DFT results

Compound	Space group	Case	Theory	Result
VSn2S2Se4	P3m1, No. 156	at the lattice parameters of TaSn2S2Se4	GGA-PBEsol	electronic DOS in a window of about ±0.2 eV centered on the Fermi energy 0.480 states/eV per atom; DOS spin polarization near E_F 72.41 %; highest spin moment of any atom 1.786 μB
SrAuAs	P-6m2	+2.4% biaxial strain in the (0001) plane, other dimensions held	HSE	electronic DOS in a window of about ±0.2 eV centered on the Fermi energy 0.030 states/eV per atom
Cd4Co intermetallic	Ibam, No. 72	-	HSE	electronic DOS in a window of about ±0.2 eV centered on the Fermi energy 0.378 states/eV per atom; DOS spin polarization near E_F -28.86 %; highest spin moment of any atom 1.657 μB
Ti2TaFe	P4/mmm	(110) surface, 12.6 Å film	optB86b-vdW	electronic DOS in a window of about ±0.2 eV centered on the Fermi energy 0.850 states/eV per atom
Hf2C	P-3m1	-	MS1	electronic DOS in a window of about ±0.2 eV centered on the Fermi energy 0.652 states/eV per atom; average Fermi velocity 3.467 10⁵ m/s
Si5C2Ge3	R3m, No. 160	under 6 GPa pressure	GFN1-xTB (tight binding)	electronic DOS in a window of about ±0.2 eV centered on the Fermi energy 0.132 states/eV per atom
ScMnPd6	P4/mmm	-	r²SCAN	electronic DOS in a window of about ±0.2 eV centered on the Fermi energy 0.776 states/eV per atom; DOS spin polarization near E_F -12.88 %; highest spin moment of any atom 4.299 μB; M_orb for the most magnetic atomic species 0.005 μB
NbWCN	Pm, No. 6	(001) plane strained biaxially by -1%	r²SCAN	electronic DOS in a window of about ±0.2 eV centered on the Fermi energy 0.279 states/eV per atom; E_strain 2.806 meV per atom; mean in-plane normal stress in the tension-positive convention -3.427 GPa